PbLi10Si2O10 [C2/m] was studied in DFT (r2SCAN), where its Bader partial charge averaged over Li sites equals 0.89 e, its Bader partial charge averaged over Pb sites equals 1.17 e, its Bader partial charge averaged over Si sites equals 3.30 e and its Bader partial charge averaged over O sites equals -1.67 e. Sr2ZnSe3 [Pnma] was studied in r2SCAN+rVV10, where its Bader partial charge averaged over Sr sites equals 1.52 e, its Bader partial charge averaged over Zn sites equals 0.75 e and its Bader partial charge averaged over Se sites equals -1.26 e. Within DFT (r2SCAN), Sn2Ag3Ge3P6 [I-43m] is found to have a Bader partial charge averaged over Ag sites of 0.10 e, a Bader partial charge averaged over Sn sites of 0.70 e, a Bader partial charge averaged over Ge sites of 0.72 e and a Bader partial charge averaged over P sites of -0.64 e. Within DFT (r2SCAN), Zn2Ni9Y [R-3m] is found to have a Bader partial charge averaged over Y sites of 1.72 e, a Bader partial charge averaged over Ni sites of -0.28 e and a Bader partial charge averaged over Zn sites of 0.39 e. Within DFT (r2SCAN), HgBaO2 [P6_322] is found to have a Bader partial charge averaged over Ba sites of 1.58 e, a Bader partial charge averaged over Hg sites of 0.78 e and a Bader partial charge averaged over O sites of -1.18 e. Zr6ZnN4 [Cmcm] was studied in DFT (r2SCAN), where its Bader partial charge averaged over Zn sites equals -1.77 e, its Bader partial charge averaged over Zr sites equals 1.60 e and its Bader partial charge averaged over N sites equals -1.96 e. Within DFT (r2SCAN), Na2ReF6 [P42/mnm] is found to have a Bader partial charge averaged over Na sites of 0.91 e, a Bader partial charge averaged over Re sites of 2.54 e and a Bader partial charge averaged over F sites of -0.73 e. Within DFT (r2SCAN), Hf7CeO16 [P-1] is found to have a Bader partial charge averaged over Ce sites of 2.41 e, a Bader partial charge averaged over Hf sites of 2.73 e and a Bader partial charge averaged over O sites of -1.34 e. Within DFT (r2SCAN), Ca3In2P4 [C2/c] is found to have a Bader partial charge averaged over Ca sites of 1.47 e, a Bader partial charge averaged over In sites of 0.85 e and a Bader partial charge averaged over P sites of -1.52 e. Ta3NbFe2 [P4/mmm] was studied in DFT (r2SCAN), where its Bader partial charge averaged over Ta sites equals 0.49 e, its Bader partial charge averaged over Nb sites equals 0.13 e and its Bader partial charge averaged over Fe sites equals -0.79 e. Au4GeBi5 [C2/m] was studied in r2SCAN+rVV10, where its Bader partial charge averaged over Au sites equals -0.61 e, its Bader partial charge averaged over Ge sites equals 0.48 e and its Bader partial charge averaged over Bi sites equals 0.39 e. Within r2SCAN+rVV10, C7H14ClN10NdO6 [P-1] is found to have a Bader partial charge averaged over Nd sites of 2.35 e, a Bader partial charge averaged over C sites of 1.13 e, a Bader partial charge averaged over O sites of -1.27 e, a Bader partial charge averaged over N sites of -0.63 e, a Bader partial charge averaged over H sites of 0.32 e and a Bader partial charge averaged over Cl sites of -0.76 e. Within DFT (r2SCAN), Zr2FeCu [P4/mmm] is found to have a Bader partial charge averaged over Zr sites of 1.25 e, a Bader partial charge averaged over Fe sites of -1.26 e and a Bader partial charge averaged over Cu sites of -1.24 e. Zn5K2As4 [Cmcm] was studied in DFT (r2SCAN), where its Bader partial charge averaged over K sites equals 0.79 e, its Bader partial charge averaged over Zn sites equals 0.54 e and its Bader partial charge averaged over As sites equals -1.06 e. Within r2SCAN+rVV10, NaRb3Cs4Br8 [R-3m] is found to have a Bader partial charge averaged over Cs sites of 0.83 e, a Bader partial charge averaged over Rb sites of 0.83 e, a Bader partial charge averaged over Na sites of 0.90 e and a Bader partial charge averaged over Br sites of -0.84 e. Fe2NiCu [Pmmm] was studied in DFT (r2SCAN), where its Bader partial charge averaged over Fe sites equals 0.29 e, its Bader partial charge averaged over Ni sites equals -0.32 e and its Bader partial charge averaged over Cu sites equals -0.25 e. lithium indium double molybdate [P2_1/c] was studied in DFT (r2SCAN), where its Bader partial charge averaged over Li sites equals 0.92 e, its Bader partial charge averaged over In sites equals 2.09 e, its Bader partial charge averaged over Mo sites equals 2.75 e and its Bader partial charge averaged over O sites equals -1.06 e. Within DFT (r2SCAN), Al4MgS7 [Pmn2_1] is found to have a Bader partial charge averaged over Mg sites of 1.70 e, a Bader partial charge averaged over Al sites of 2.35 e and a Bader partial charge averaged over S sites of -1.58 e. Sm3Si2O8Cl [Pnma] was studied in DFT (r2SCAN), where its Bader partial charge averaged over Sm sites equals 2.26 e, its Bader partial charge averaged over Si sites equals 3.31 e, its Bader partial charge averaged over O sites equals -1.58 e and its Bader partial charge averaged over Cl sites equals -0.77 e. Within DFT (r2SCAN), Pt2YCa [Pmn2_1] is found to have a Bader partial charge averaged over Ca sites of 1.38 e, a Bader partial charge averaged over Y sites of 1.76 e and a Bader partial charge averaged over Pt sites of -1.57 e. Within r2SCAN+rVV10, C13H24ClNO [P-1] is found to have a Bader partial charge averaged over C sites of 0.04 e, a Bader partial charge averaged over H sites of 0.10 e, a Bader partial charge averaged over O sites of -1.24 e, a Bader partial charge averaged over N sites of -0.99 e and a Bader partial charge averaged over Cl sites of -0.79 e. Within DFT (r2SCAN), Al3Au2Y [C2/m] is found to have a Bader partial charge averaged over Y sites of 1.77 e, a Bader partial charge averaged over Au sites of -3.09 e and a Bader partial charge averaged over Al sites of 1.47 e. SnCa4S5 [I4] was studied in DFT (r2SCAN), where its Bader partial charge averaged over Ca sites equals 1.52 e, its Bader partial charge averaged over Sn sites equals 1.05 e and its Bader partial charge averaged over S sites equals -1.43 e. HfRhZn11 [C2/m] was studied in DFT (r2SCAN), where its Bader partial charge averaged over Hf sites equals 1.53 e, its Bader partial charge averaged over Rh sites equals -0.97 e and its Bader partial charge averaged over Zn sites equals -0.05 e. Within DFT (r2SCAN), Zn4ScCa3 [P4/mmm] is found to have a Bader partial charge averaged over Ca sites of 1.28 e, a Bader partial charge averaged over Sc sites of 1.43 e and a Bader partial charge averaged over Zn sites of -1.32 e. CoMn2 [C2/m] was studied in DFT (r2SCAN), where its Bader partial charge averaged over Mn sites equals 0.23 e and its Bader partial charge averaged over Co sites equals -0.46 e. Within DFT (r2SCAN), LaK3Sb2O6 [P-3m1] is found to have a Bader partial charge averaged over K sites of 0.84 e, a Bader partial charge averaged over La sites of 2.18 e, a Bader partial charge averaged over Sb sites of 1.72 e and a Bader partial charge averaged over O sites of -1.36 e. Within r2SCAN+rVV10, C10H17BN4O5 [P21] is found to have a Bader partial charge averaged over C sites of 0.65 e, a Bader partial charge averaged over H sites of 0.18 e, a Bader partial charge averaged over B sites of 2.00 e, a Bader partial charge averaged over O sites of -1.20 e and a Bader partial charge averaged over N sites of -1.37 e. Within DFT (r2SCAN), In2Au2Ca [P2_1/m] is found to have a Bader partial charge averaged over Ca sites of 1.44 e, a Bader partial charge averaged over Au sites of -1.08 e and a Bader partial charge averaged over In sites of 0.36 e. PbK2S2 [P2_1/c] was studied in r2SCAN+rVV10, where its Bader partial charge averaged over K sites equals 0.80 e, its Bader partial charge averaged over Pb sites equals 0.81 e and its Bader partial charge averaged over S sites equals -1.20 e. C18H24FeN14O6 [R-3] was studied in r2SCAN+rVV10, where its Bader partial charge averaged over Fe sites equals 1.28 e, its Bader partial charge averaged over C sites equals 0.61 e, its Bader partial charge averaged over O sites equals -0.58 e, its Bader partial charge averaged over N sites equals -1.00 e and its Bader partial charge averaged over H sites equals 0.22 e. Within r2SCAN+rVV10, SnY4TeSe2 [P2/m] is found to have a Bader partial charge averaged over Y sites of 1.69 e, a Bader partial charge averaged over Sn sites of -2.00 e, a Bader partial charge averaged over Te sites of -1.50 e and a Bader partial charge averaged over Se sites of -1.62 e.